r2SCAN with the coupling to phonons run on HfTa₂Nb₄ (I4/mmm) finished: electronic specific heat coefficient γ calculated with r2SCAN = 66.74 mJ/(mol K²)
DFT-r2SCAN run on La0.5Ca0.5Mg2Ni9 (R-3m), random alloy finished: volume = 13.2 Å³/atom
DFT-r2SCAN run on La2Rh5Ga4 (Fmmm) finished: 4s orbital population per Ga atom (occupied states) = 1.1, centre of gravity of the occupied Ga 4s states with respect to the Fermi energy = -6.86 eV, 4p orbital population per Ga atom (occupied states) = 2.0, centre of gravity of the occupied Ga 4p states with respect to the Fermi energy = -2.97 eV
DFT-r2SCAN run on Sr₃Zr₂Nb₂O₁₂ (R3̄m) finished: energy above the hull (EAH) = 65 meV/atom, cohesive energy E_c = 6.68 eV atom⁻¹, crystal density = 5.13 g/cm3
r2SCAN with spin–orbit coupling run on Mn₄CoAuN₂ (P6̄m2) finished: orbital magnetic moment of cobalt with spins along the a axis = 0.061 μB, orbital magnetic moment of gold with spins along the a axis = 0.016 μB, orbital magnetic moment of cobalt with spins along c = 0.081 μB, orbital magnetic moment of gold with spins along c = 0.002 μB
r2SCAN+U run on Ca₂ScCrO₆ (P2₁/c) finished: stiffness coefficient c46 = 6.1 GPa
r2SCAN+D3(BJ) run on Te₂SeO₇ (Pmn2₁), free-standing 2D crystal, 2 ML finished: electron band mass = 1.32 m_0
r2SCAN with spin–orbit coupling run on BaCa₂BiAs (P4mm) finished: intrinsic S at T = 900 K (DOS scattering model) = -725 uV/K
DFT-r2SCAN run on Sr₄Zr₄O₁₁ (P1) finished: E_form = -3.41 eV atom⁻¹
DFT-r2SCAN run on BaO₃ (Aea2), temperature: 300 K finished: phonon thermal conductivity along the a axis = 1.9 W m-1 K-1, κ_L,b = 2.4 W m-1 K-1, c-axis lattice thermal conductivity = 1.7 W m-1 K-1
DFT-PBEsol run on La3NOS2 (C2/m) finished: computed maximum bandgap in the neighbourhood of the Fermi energy = 1.818 eV, computed highest occupied to lowest unoccupied eigenvalue gap = 1.818 eV
DFT-r2SCAN run on Rb₃TmNb₂O₈ (P3̄m1) finished: first-neighbor distance r(Nb–O) = 1.79 angstrom, first-neighbor distance r(Tm–O) = 2.23 angstrom, first-neighbor distance r(Rb–O) = 2.66 angstrom